Calculated properties

[hybrid DFT (HSE06)] CrAs2 (P-6m2): unit cell volume (Z = 1) = 49.51 Å³, volume per atom = 16.50 Å³
[DFT (r2SCAN)] orthorhombic RbAlS₂ (Ama2, #40): cell volume = 506.8 Å³, number of formula units Z = 4